First-principles data

Ba4Pt2Br (#166) / r2SCAN+rVV10 / CIE L* 49 / CIELAB red-green coordinate a* 19 / b* value 5 / colour coordinate C* (CIELAB) 20
Mg4Rh2In3 (#12) / DFT-r2SCAN / CIE L* 76 / CIELAB red-green coordinate a* 2 / b* value 4 / colour coordinate C* (CIELAB) 4
ordered CaNi2Ge0.5Si1.5 (#115) / DFT-r2SCAN / CIE L* 79 / CIELAB red-green coordinate a* 2 / b* value 12 / colour coordinate C* (CIELAB) 12
Y3Mg2Au3 (#193) / DFT-r2SCAN / CIE L* 82 / CIELAB red-green coordinate a* 1 / b* value 12 / colour coordinate C* (CIELAB) 12
SrAcB12 (#225) / DFT-r2SCAN / CIE L* 50 / CIELAB red-green coordinate a* -8 / b* value -14 / colour coordinate C* (CIELAB) 16
La2PdPtZn (#11) / DFT-r2SCAN / CIE L* 73 / CIELAB red-green coordinate a* 3 / b* value 2 / colour coordinate C* (CIELAB) 4
Y6SnTe3Se2 (#12) / r2SCAN+rVV10 / CIE L* 61 / CIELAB red-green coordinate a* -3 / b* value 0.00 / colour coordinate C* (CIELAB) 3
Cu4AgZn8 (#139) / DFT-r2SCAN / CIE L* 89 / CIELAB red-green coordinate a* 1 / b* value 0.00 / colour coordinate C* (CIELAB) 1
La2Zn5Si (#63) / DFT-r2SCAN / CIE L* 79 / CIELAB red-green coordinate a* 0.00 / b* value 0.00 / colour coordinate C* (CIELAB) 1
Sm3TlC (#221) / DFT-r2SCAN / CIE L* 74 / CIELAB red-green coordinate a* 3 / b* value -4 / colour coordinate C* (CIELAB) 5
Ca2MgIn (#225) / DFT-r2SCAN / CIE L* 83 / CIELAB red-green coordinate a* -3 / b* value -1 / colour coordinate C* (CIELAB) 3
Sr2Cu4GeAs3 (#115) / DFT-r2SCAN / CIE L* 64 / CIELAB red-green coordinate a* 9 / b* value -3 / colour coordinate C* (CIELAB) 9